First-principles data

MgPtGa4 in Cmcm by DFT-r2SCAN -> minimum platinum–gallium bond distance d_min 2.51 Å, Ga–Ga nearest-neighbor distance 2.59 Å, minimum magnesium–gallium bond distance d_min 2.69 Å
junction between indium antimonide and In0.9375Al0.0625As0.1875Sb0.8125 grown on InSb(001) by HSE06 + spin-orbit coupling (remark: a layer has next to no gap) -> ΔEc (second layer relative to the first layer) -0.172 eV, ΔEv (first layer relative to the second layer) 0.025 eV, computed band gap Eg of the first layer 0.077 eV, computed band gap Eg of the second layer -0.070 eV